Simulation summary

## Na2AsTe2 (P212121)
r2SCAN+rVV10 results
Bader partial charge averaged over Na sites: 0.85 e
Bader partial charge averaged over As sites: -0.04 e
Bader partial charge averaged over Te sites: -0.83 e

## Cu3In2GaSe6 (C2)
r2SCAN results
r2SCAN Boltzmann-transport lattice thermal conductivity κ_l along the best-conducting direction at 300 K: 5.75 W/m·K

## P-3m1 SrMg2Sb2(0001) on Aea2 Si2CN4(100)
r2SCAN+rVV10 results
interface separation energy: 1.05 J m-2
shortest interfacial contact distance: 1.98 Å
interfacial dipole shift: -1.08 eV

## ordered Sn₀.₃₇₅Ge₀.₅₆₂₅Si₀.₀₆₂₅ (Cm), Snᵢ⁰, 32-atom cell, from the pure elements
PBEsol results
remark: doubtful: it relaxed to a cell whose proportions differ from the given one's by over 8%
formation enthalpy: 1.47 eV